Computed values

HSE gives monoclinic Al4InAs3Sb2 in #8 a calculated widest gap near the Fermi level of 1.720 eV and a calculated gap between filled and empty levels of 1.720 eV.